Q: What does PET-OMAD-S (machine-learned potential) give for orthorhombic ordered Ti$_{1.5}$Hf$_{1.5}$V [Immm, orthorhombic] (at a pressure of 8 GPa)?
A: The volume is 16 Å³ per atom.

Q: What does DFT-r2SCAN give for cubic ScAlF$_6$ [Fm-3m, cubic]?
A: The volume is 14 Å³ per atom.